DFT results

PtIrNi2Si2 in P3m1 was studied in DFT-r2SCAN, where its c-axis resistivity–mean free path product equals 15.66 10⁻¹⁶ Ω m².